{"formula": "hexagonal NaBeSb", "sg": "P6_3/mmc", "xc": "SevenNet-0+D3(BJ) (machine-learned potential)", "unit cell volume [Å³]": 132.2, "number of atoms in the cell": 6}
{"formula": "rhombohedral KN3", "sg": "R-3m", "xc": "vdW-DF3-opt2", "volume of the unit cell (hexagonal axes) [Å³]": 235.4, "number of atoms in the cell": 12, "volume per atom [Å³]": 19.61}